Calculated properties

compound & symmetry & functional & result \\
\hline
CuAuSn & I4/mmm & HSE & unit-cell volume 219.1 Å³; number of atoms in the cell 12 \\
trigonal CuCrF$_{6}$ & #163 & r2SCAN+U & volume of the conventional unit cell 171.5 Å³; number of atoms in the cell 16 \\
YAl2Si2 & P-3m1 & GGA-PBE & unit cell volume (Z = 1) 100.8 Å³; volume per atom 20.15 Å³ \\
tetragonal Ag$_{6}$MgS$_{4}$ & #137 & r²SCAN & conventional cell volume (Z = 2) 474.5 Å³ \\
triclinic K$_{3}$ScH$_{4}$F$_{2}$ & #2 & PET-MAD-S 1.6 (machine-learned potential) & volume of the conventional unit cell 176.0 Å³; number of formula units Z 1 \\
tetragonal antimony(III) telluride & #87 & r2SCAN+D4 & unit cell volume 629.2 Å³; number of formula units Z 4 \\
orthorhombic Al1 Li1 O6 Zr2 & Pmm2 & r²SCAN & unit cell volume 128.3 Å³; number of atoms in the cell 10 \\
trigonal Hf$_{3}$TiP$_{4}$ & #156 & r2SCAN-L & unit-cell volume 138.9 Å³; number of atoms in the cell 8; volume per atom 17.36 Å³ \\
monoclinic MgCdGe$_{2}$O$_{4}$ & #6 & GGA-PBE & unit cell volume 118.6 Å³; number of formula units Z 1 \\
orthorhombic La$_{4}$Pt$_{2}$CuAg$_{5}$ & #42 & BEEF-vdW & unit-cell volume (Z = 4) 1182 Å³; volume per atom 24.63 Å³ \\
hexagonal Ag1 Cu1 K2 Te2 & P-6m2 & r2SCAN50 & unit cell volume (6 atoms) 181.9 Å³ \\
orthorhombic CsTlCu$_{2}$Br$_{4}$ & #23 & PET-MAD-S 1.6+D3(BJ) (machine-learned potential) & unit cell volume 526.8 Å³; number of atoms in the cell 16 \\
triclinic Cs$_{2}$Sb$_{3}$As$_{3}$Te & #2 & r2SCAN+rVV10 & unit cell volume 742.1 Å³; number of formula units Z 2 \\
monoclinic UCd$_{2}$P$_{2}$O$_{10}$ & #12 & HSE & conventional cell volume 435.7 Å³; number of formula units Z 2 \\
orthorhombic potassium cyanate & #46 & GGA-PBE & volume of the conventional unit cell (Z = 4) 274.2 Å³ \\
rhombohedral LuGaF$_{6}$ & #148 & HSE & volume of the unit cell (hexagonal axes) 387.3 Å³; number of atoms in the cell 24; volume per atom 16.14 Å³ \\